SrAgSF [P4/nmm, no. 129], fluorine vacancy defect (Vac_F) / HSE06 (remark: The perfect crystal gains by a distortion that a defect or a carrier set off in another calculation, so it is probably unstable at 0 K, and these numbers are for the undistorted form) / (0/+) CTL above the VBM: 2.30 eV / (0/+) CTL below the CBM: 0.01 eV
β-cadmium diphosphide [P43212, no. 96], carbon-for-phosphorus substitution (C_P), site 8b at 0.02 0.02 0.63 / HSE06 / (0/+) CTL above the VBM: 0.51 eV / (0/+) CTL below the CBM: 1.63 eV / (-/0) CTL above the VBM: 0.58 eV / (-/0) CTL below the CBM: 1.56 eV
olivine-type calcium thiosilicate, phosphorus-for-silicon substitution (P_Si) / HSE06 (remark: further charges may be stable) / (-/+) CTL above the VBM: 2.68 eV / (-/+) CTL below the CBM: 1.57 eV / (3-/-) CTL above the VBM: 4.22 eV / (3-/-) CTL below the CBM: 0.03 eV
TaRuAs [F-43m], Sn on As's site / HSE06 / (-/0) CTL above the VBM: 0.01 eV / (-/0) CTL below the CBM: 1.32 eV